{"compound": "orthorhombic Ca1 N8 Si6", "space_group": "Imm2, #44", "method": "DFT (r2SCAN)", "m_e* [m₀]": 1.40}
{"compound": "monoclinic Ca1 Rb2 Te4 U1", "space_group": "P2/m, #10", "method": "hybrid DFT (HSE06)", "calculated VBM–CBM gap [eV]": 1.77}
{"compound": "phoenicochroite (Pb2CrO5)", "method": "DFT (r2SCAN)", "d_NN(Cr–O) [Å]": 1.64, "d_NN(Pb–O) [Å]": 2.29}
{"compound": "ScCoIn2", "space_group": "Cmcm", "method": "DFT (r2SCAN)", "average on-site plus induced spin moment μ_s per Co [μ_B]": 0.88}
{"compound": "trigonal F6 Mg1 Zn2", "space_group": "P-31m, #162", "method": "DFT (r2SCAN)", "K_0 [GPa]": 106}
{"compound": "cubic Au1 Ge1 Sb1", "space_group": "F-43m, #216", "system": "uniaxial strain ∥ [110]: +2%", "method": "DFT-PBEsol", "mean atomic volume [Å3/atom]": 23.0}
{"compound": "tetragonal Ca6 N2 Te3", "space_group": "I4/mmm, #139", "method": "r2SCAN+rVV10", "electron effective mass for density of states calculations [m₀]": 0.84, "effective density of states in the conduction band at room temperature [cm^-3]": 1.9e+19, "energy distance from the lowest conduction band to the next [eV]": 0.00, "effective mass of holes [m₀]": 1.0, "density of states effective mass of holes [m₀]": 2.4, "300 K effective density of valence-band states N_V [cm^-3]": 9.6e+19}
{"compound": "monoclinic Ca5 Pb1 S6", "space_group": "C2/m, #12", "method": "DFT (r2SCAN)", "effective mass of electrons in the [101] direction [m₀]": 0.44, "electron effective mass along b [m₀]": 0.46, "effective mass of electrons in the [10−1] direction [m₀]": 0.58}